formula & space group & case & theory & remark & result \\
\hline
AgSb(PO4)2 & P-3 & electrons & r2SCAN + spin-orbit coupling & - & highest power factor over relaxation time (300 K) 3.0 ×10¹⁰ W/(m K² s); highest power factor over relaxation time (600 K) 8.1 ×10¹⁰ W/(m K² s); highest power factor over relaxation time (900 K) 14 ×10¹⁰ W/(m K² s) \\
AlSb & P4$_2$/mnm & valence-band holes & HSE06 + spin-orbit coupling & - & highest power factor over relaxation time (300 K) 4.2 ×10¹⁰ W/(m K² s); highest power factor over relaxation time (600 K) 13 ×10¹⁰ W/(m K² s); highest power factor over relaxation time (900 K) 28 ×10¹⁰ W/(m K² s) \\
BiScO$_3$ & Pnma & n-type carriers & HSE06 + spin-orbit coupling & - & highest power factor over relaxation time (300 K) 19 ×10¹⁰ W/(m K² s); highest power factor over relaxation time (600 K) 37 ×10¹⁰ W/(m K² s); highest power factor over relaxation time (900 K) 45 ×10¹⁰ W/(m K² s) \\
Zn4OS3 & P-43m & electrons & HSE06 + spin-orbit coupling & - & highest power factor over relaxation time (with a coefficient of at least 100 microvolt per K, 900 K) 9.7 ×10¹⁰ W/(m K² s) \\
Ta$_2$W$_2$O$_{11}$ & R$\bar{3}$m & n-type carriers & r2SCAN + spin-orbit coupling & - & highest power factor over relaxation time (300 K) 3.8 ×10¹⁰ W/(m K² s); highest power factor over relaxation time (600 K) 13 ×10¹⁰ W/(m K² s); highest power factor over relaxation time (900 K) 26 ×10¹⁰ W/(m K² s) \\
HoAsO4 & I41/amd & holes & DFT-HSE06 & - & highest power factor over relaxation time (300 K) 31 ×10¹⁰ W/(m K² s); highest power factor over relaxation time (600 K) 57 ×10¹⁰ W/(m K² s); highest power factor over relaxation time (900 K) 66 ×10¹⁰ W/(m K² s) \\
Ca$_3$Ta$_4$O$_{12}$F$_2$ & R$\bar{3}$m & valence-band holes & HSE06 + spin-orbit coupling & - & highest power factor over relaxation time (300 K) 19 ×10¹⁰ W/(m K² s); highest power factor over relaxation time (600 K) 34 ×10¹⁰ W/(m K² s); highest power factor over relaxation time (900 K) 38 ×10¹⁰ W/(m K² s) \\
KMgBO$_3$ & P2$_1$3 & valence-band holes & HSE06 + spin-orbit coupling & The holes are so heavy that they may hop rather than move in bands, which the calculation assumes & highest power factor over relaxation time (300 K) 16 ×10¹⁰ W/(m K² s); highest power factor over relaxation time (600 K) 16 ×10¹⁰ W/(m K² s); highest power factor over relaxation time (900 K) 15 ×10¹⁰ W/(m K² s) \\
Li$_5$ReN$_4$ & Pmmn & n-type carriers & r2SCAN + spin-orbit coupling & - & highest power factor over relaxation time (300 K) 6.3 ×10¹⁰ W/(m K² s); highest power factor over relaxation time (600 K) 17 ×10¹⁰ W/(m K² s); highest power factor over relaxation time (900 K) 25 ×10¹⁰ W/(m K² s) \\
Mg$_3$MoN$_4$ & Pmn2$_1$ & n-type carriers & HSE06 + spin-orbit coupling & - & highest power factor over relaxation time (300 K) 19 ×10¹⁰ W/(m K² s); highest power factor over relaxation time (600 K) 28 ×10¹⁰ W/(m K² s); highest power factor over relaxation time (900 K) 28 ×10¹⁰ W/(m K² s) \\
La$_2$AgCuO$_2$S$_2$ & P$\bar{4}$m2 & n-type carriers & r2SCAN + spin-orbit coupling & - & highest power factor over relaxation time (300 K) 2.5 ×10¹⁰ W/(m K² s); highest power factor over relaxation time (600 K) 6.3 ×10¹⁰ W/(m K² s); highest power factor over relaxation time (900 K) 10 ×10¹⁰ W/(m K² s) \\
NbO$_2$ & P2/c & valence-band holes & r2SCAN + spin-orbit coupling & The undoped crystal's own electrons and holes change the coefficient by 10 μV/K or more up to 10²¹ per cm³ at 300 K, up to 10²¹ at 600 K and up to 10²¹ at 900 K, and the second set's often at heavier doping and lower temperature too. Those values, of which some even have their sign reversed, hang on the overlap, and on giving electrons and holes the same relaxation time. r2SCAN can close a real gap & highest power factor over relaxation time (300 K) 1.2 ×10¹⁰ W/(m K² s); highest power factor over relaxation time (600 K) 1.4 ×10¹⁰ W/(m K² s); highest power factor over relaxation time (900 K) 0.58 ×10¹⁰ W/(m K² s) \\
CuInZrSe$_2$S & Cmcm & valence-band holes & r2SCAN + spin-orbit coupling & The undoped crystal's own electrons and holes change the coefficient by 10 μV/K or more up to 10¹⁸ per cm³ at 600 K and up to 10¹⁹ at 900 K, and the second set's often at heavier doping and lower temperature too. Those values hang on the gap, and on giving electrons and holes the same relaxation time. r2SCAN usually makes a gap too narrow. HSE06 gives these bands a gap of 0.79 eV & highest power factor over relaxation time (with a coefficient of at least 100 microvolt per K, 300 K) 5.6 ×10¹⁰ W/(m K² s) \\
Y$_3$SbO$_3$ & C2/m & n-type carriers & r2SCAN + spin-orbit coupling & The undoped crystal's own electrons and holes change the coefficient by 10 μV/K or more up to 10¹⁹ per cm³ at 600 K and up to 10²⁰ at 900 K, and the second set's often at heavier doping and lower temperature too. Those values, of which some even have their sign reversed, hang on the gap, and on giving electrons and holes the same relaxation time. r2SCAN usually makes a gap too narrow. HSE06 gives these bands a gap of 0.95 eV & highest power factor over relaxation time (300 K) 13 ×10¹⁰ W/(m K² s); highest power factor over relaxation time (600 K) 19 ×10¹⁰ W/(m K² s); highest power factor over relaxation time (900 K) 24 ×10¹⁰ W/(m K² s) \\
Zn$_2$InSbO$_6$ & R3 & valence-band holes & HSE06 + spin-orbit coupling & - & highest power factor over relaxation time (300 K) 28 ×10¹⁰ W/(m K² s); highest power factor over relaxation time (600 K) 37 ×10¹⁰ W/(m K² s); highest power factor over relaxation time (900 K) 35 ×10¹⁰ W/(m K² s) \\
SrZnPF & P4/nmm & electrons & HSE06 + spin-orbit coupling & - & highest power factor over relaxation time (300 K) 4.0 ×10¹⁰ W/(m K² s); highest power factor over relaxation time (600 K) 10 ×10¹⁰ W/(m K² s); highest power factor over relaxation time (900 K) 20 ×10¹⁰ W/(m K² s) \\